compound, space group, theory, remark, result
cubic Cu3Zn4, I-43m, DFT (r2SCAN), -, volume of the conventional unit cell 752.6 Å³; number of atoms in the cell 56
K2PbS2O8, R-3m, r²SCAN+rVV10, -, volume of the conventional unit cell (hexagonal axes) 531.1 Å³; number of atoms in the cell 39; volume per atom 13.62 Å³
rhombohedral Au3Cu2, R-3m, DFT (r2SCAN), -, volume of the unit cell (hexagonal axes) 232.0 Å³; number of atoms in the cell 15
AgAuAs2O6, C2/c, DFT-PBE, -, unit cell volume (40 atoms) 771.7 Å³
rhombohedral SnPb4Se2Te3, R3m, DFT-PBEsol, -, "unit cell volume (hexagonal axes, Z = 3) 926.3 Å³"
trigonal Co2Ni, P-3m1, EAM (force field), -, cell volume V (Z = 1) 33.22 Å³
tetragonal BeAg2SiS4, I-42m, MACE-MPA-0 (machine-learned potential), -, cell volume V 312.1 Å³; number of formula units Z 2
orthorhombic Ag2Nb3Se6, Pbcn, DFT (r2SCAN), -, cell volume V 965.8 Å³; number of atoms in the cell 44
tetragonal V2CoNi, P4/mmm, DFT (r2SCAN), -, cell volume V (Z = 1) 46.52 Å³
CdS, Cmc21, PET-OMAD-S (machine-learned potential), -, conventional cell volume 198.0 Å³; number of formula units Z 4; volume per atom 24.75 Å³
hexagonal Tl3Pb, P6_3/mmc, DFT-PBEsol, -, conventional cell volume 229.1 Å³; number of formula units Z 2; volume per atom 28.64 Å³
AgGaTe2O8, C2/m, DFT-PBEsol, -, unit cell volume (Z = 2) 353.6 Å³; volume per atom 14.73 Å³
triclinic Pd2Au2MoTe5, P-1, r²SCAN+rVV10, -, unit cell volume 1880 Å³; number of formula units Z 8
trigonal SnZn2O3, P3m1, DFT (r2SCAN), -, unit cell volume 170.8 Å³; number of formula units Z 2; volume per atom 14.23 Å³
hexagonal zirconium monotelluride, P6_3mc, DFT-PBEsol, -, unit cell volume 107.7 Å³; number of atoms in the cell 4
tetragonal Er4Au3Li, P4/mmm, PET-OMat-S (machine-learned potential), not the ground state, conventional cell volume (Z = 1) 184.8 Å³
rhombohedral TaMoS4, R3m, PBE+D3(BJ), -, "cell volume V (hexagonal axes, 18 atoms) 320.4 Å³"
orthorhombic strontium bismuth tantalate, Cmc2_1, r²SCAN+rVV10, -, unit-cell volume (56 atoms) 760.5 Å³
cubic aluminum, Fm-3m, rev-vdW-DF2, -, unit-cell volume (4 atoms) 66.31 Å³
Mo3Pd, Pm-3n, DFT (r2SCAN), -, cell volume V (Z = 2) 122.9 Å³
trigonal SrSnCO, P3m1, rev-vdW-DF2, -, unit cell volume (Z = 1) 76.15 Å³
monoclinic Sc4GeO8, C2/m, DFT (r2SCAN), -, volume of the unit cell (26 atoms) 312.5 Å³
orthorhombic HfNiSi2, Pmma, DFT-PBE, -, unit cell volume (8 atoms) 121.4 Å³
monoclinic MnNi2, P2_1/m, MEAM (force field), -, volume of the conventional unit cell (6 atoms) 68.81 Å³; volume per atom 11.47 Å³
Ba4AsI5, C2/m, DFT (r2SCAN), -, cell volume V (20 atoms) 989.8 Å³; volume per atom 49.49 Å³
tetragonal PtPd2In, P4/mmm, rev-vdW-DF2, -, unit cell volume 65.27 Å³; number of atoms in the cell 4; volume per atom 16.32 Å³
tetragonal CsClF, I4/mcm, DFT (r2SCAN), -, unit cell volume (Z = 8) 688.8 Å³; volume per atom 28.70 Å³
triclinic Al3InP4S12Se4, P1, SevenNet-0+D3(BJ) (machine-learned potential), -, volume of the unit cell (24 atoms) 540.1 Å³
rhombohedral TmCo12B6, R-3m, DFT-PBE, -, "cell volume V (hexagonal axes, Z = 3) 560.3 Å³; volume per atom 9.830 Å³"
rhombohedral Hf8B3NO4, R-3m, MACE-MPA-0 (machine-learned potential), -, unit cell volume (hexagonal axes) 609.5 Å³; number of atoms in the cell 48
BiNiO3, R3, DFT (r2SCAN), -, unit-cell volume (hexagonal axes) 342.0 Å³; number of atoms in the cell 30
Nb2ZrTiS4Se4, C2/m, HSE06+D3(BJ), -, unit cell volume (24 atoms) 474.3 Å³